DFT (LDA) run on InB3P2Sb2 (Cmm2) finished: volume of the conventional unit cell (16 atoms) = 281.8 Å³
r2SCAN+rVV10 run on KIn₂UBr₈ (P2/m, No. 10) finished: cell volume V (12 atoms) = 433.9 Å³, volume per atom = 36.16 Å³